At the r²SCAN level, BaAlGe in P6₃/mmc shows a formation energy of -0.57 eV per atom.
At the r2SCAN+rVV10 level, CuInTe₂ (103) [I4̄2d]/Ba₃Nb₂O₈ (011̄5) [R3̄m] shows a work of separation of 0.80 J/m², a shortest distance across of 2.18 Å and an interface dipole of 1.38 eV.
According to HSE06, C15H8F3NO2 in Cc has a calculated least direct gap of 3.88 eV and a calculated band gap with spin-orbit coupling of 3.88 eV.
At the r2SCAN with HSE06 band edges level, Er₃Si₅ deposited on Ge (100) (remark: 4f levels left out) shows an electron barrier of 0.42 eV and a hole barrier of 0.24 eV.